DFT results

Task: estimate the r2SCAN+U result for Y$_{4}$NiCr$_{3}$O$_{12}$ [P$\bar{1}$, #2].
Answer: single-crystal elastic constant C24 -0.8 GPa, single-crystal elastic constant C25 2.4 GPa, single-crystal elastic constant C26 -1.2 GPa, single-crystal elastic constant C34 -2.3 GPa, single-crystal elastic constant C35 -6.4 GPa and single-crystal elastic constant C36 2.8 GPa

Task: estimate the DFT (r2SCAN) result for the (11$\bar{2}$0) MgSc$_{2}$O surface [R3m, #160] (9.6 Å thick).
Answer: density of electronic states g(E) within roughly 0.2 eV on either side of the Fermi level 0.886 states/eV per atom

Q: What does DFT (PBEsol) give for SrCaAuSb [F$\bar{4}$3m, #216] (uniaxially strained by +1.5% along [100])?
A: The lowest zone-center optical phonon frequency (negative if imaginary) is 38.52 1/cm.

Task: estimate the r2SCAN, from the Fermi surface result for Cu$_{3}$Zn$_{5}$Al$_{3}$ [R3m, #160].
Answer: average plasma frequency 5.68 eV

Task: estimate the r2SCAN+SOC result for VMo$_{2}$NiP$_{4}$ [P$\bar{3}$m1, #164].
Answer: vanadium orbital moment m$_{orb}$ for S ∥ a -0.005 μB

Task: estimate the DFT (r2SCAN) result for Rb$_{2}$Ag(SCN)$_{3}$ [P2$_{1}$/c, #14].
Answer: cell volume per atom 23 Å3/atom

Q: What does r2SCAN with HSE06 band edges give for a Si$_{\mathrm{Al}}$ center in Al$_{2}$Si$_{2}$O$_{7}$ [C2/c, #15] (defect formation energy minimized over growth conditions)?
A: The formation energy in the +1 charge state with the Fermi level at the valence band maximum is -2.91 eV, the formation energy in the 0 charge state with the Fermi level at the valence band maximum is 3.33 eV, the formation energy in the -1 charge state with the Fermi level at the valence band maximum is 9.71 eV, the formation energy in the -2 charge state with the Fermi level at the valence band maximum is 16.13 eV and the formation energy in the -3 charge state with the Fermi level at the valence band maximum is 23.08 eV.

Task: estimate the r2SCAN with HSE06 band edges result for a Cl$_{\mathrm{O}}$ center in ordered inverse spinel Mg$_{2}$TiO$_{4}$ (crystallographic site 8d, x/a = 0.03, y/b = 0.26, z/c = 0.75) (remark: further charges may be stable).
Answer: number of unpaired electrons in the +1 charge state 0.00 and number of unpaired electrons in the 0 charge state 1